First-principles data

- Yb2WO6 (P2/c): r2SCAN magnetization 0.22 T
- monoclinic K₂TlNpCl₆ (P2₁/c, no. 14): r²SCAN+U magnetization 0.14 T